compound, symmetry, system, method, remark, result
MgCrB4, "P6/mmm, no. 191", -, r2SCAN, -, "CIELAB lightness L* 72; CIE a* 4; CIELAB b* (+ yellow, − blue) -2; CIE 1976 a,b chroma 4"
amorphous Si58Mg42 oxide, -, -, r2SCAN+rVV10, a learned potential made the glass; this method failed its lab check; its conductivities tend to be low, κAF at 100 K 0.503 W/(m K); κAF at 150 K 0.728 W/(m K); κAF at 200 K 0.881 W/(m K); κAF at 250 K 0.988 W/(m K); κAF at 400 K 1.16 W/(m K); κAF at 500 K 1.22 W/(m K)
BaCuAl2, "Cmcm, no. 63", -, r2SCAN, -, electronic DOS at the Fermi energy 0.47 per eV per atom
CrTeSe, "P2_1/m, no. 11", -, r2SCAN+rVV10, -, electronic DOS at the Fermi energy 0.42 per eV per atom
RbCdInP2, "C2/m, no. 12", -, r2SCAN+rVV10, -, formation energy relative to the convex hull 77 meV atom⁻¹; atomisation energy per atom 2.75 eV per atom; mass per unit volume 4.31 g/cc
Hf2InC MAX phase, P63/mmc, -, r2SCAN, -, plasma frequency along the a axis 4.9 eV; plasma energy along the c axis 2.1 eV
PbEuI4, "C2/m, no. 12", -, r2SCAN+rVV10, -, formation energy relative to the convex hull 4 meV atom⁻¹; atomisation energy per atom 3.18 eV per atom; mass per unit volume 5.58 g/cc; formation energy per atom including spin-orbit coupling -1.235 eV per atom
BaRh2In2, "C2/m, no. 12", -, r2SCAN, -, ρλ along the worst axis 44.1 ×10⁻¹⁶ Ω m²
La3Mg7Ir4, "C2/m, no. 12", -, r2SCAN, -, "CIELAB lightness L* 79; CIE a* 1; CIELAB b* (+ yellow, − blue) 1; CIE 1976 a,b chroma 1"
CaTaO2N, "Pmc2_1, no. 26", temperature: 300 K, r2SCAN, -, 100 × F_cubic/F_harmonic at classical thermal displacements 13; four-phonon percentage of the total scattering rate of heat-carrying phonons 7; off-diagonal contribution to lattice thermal conductivity in percent 16
RbKPuO4, "Cmcm, no. 63", -, r2SCAN, -, me* 2.60 m₀
NaCdP, P4/nmm, -, PBEsol, -, calculated Eg (direct) 0.215 eV